Q: What does r2SCAN+D3 give for amorphous S37.4Se30.6Ge26Si6 (remark: a learned potential made the glass)?
A: The formation energy is -0.281 eV/atom.

Task: estimate the r2SCAN result for amorphous Si61Al29Ti10 oxide (remark: a learned potential made the glass).
Answer: formation energy -2.969 eV/atom

Task: estimate the r2SCAN result for amorphous Si0.94Sc0.06O1.27N0.47 (remark: a learned potential made the glass).
Answer: formation energy -2.356 eV/atom

Task: estimate the r2SCAN+D3 result for amorphous Te73As27 (remark: a learned potential made the glass).
Answer: formation energy 0.115 eV/atom

Task: estimate the r2SCAN result for amorphous Al2O3-SiO2-Ta2O5 (29.8 mol% Al2O3 and 12.1 mol% Ta2O5, balance SiO2) (remark: a learned potential made the glass).
Answer: formation energy -2.980 eV/atom